Computed values

Sc$_3$Zr$_5$N$_8$ (scandium zirconium nitride) (R$\bar{3}$m, No. 166); r²SCAN; phonon energy below which half of the resistivity at 77 K lies: 22 meV